{"compound": "Hg3Ga2Te5Br2", "space_group": "Amm2", "method": "r2SCAN with spin-orbit coupling", "Rashba coupling strength αR at the bottom of the conduction band in r2SCAN [eV Å]": 1.34, "single-axis share of the spin texture at the conduction band minimum in r²SCAN [%]": 95, "overall proportion of CBM spin polarization along one axis from r2SCAN [%]": 95, "valence-band-edge valley splitting calculated with r²SCAN [meV]": 0.000}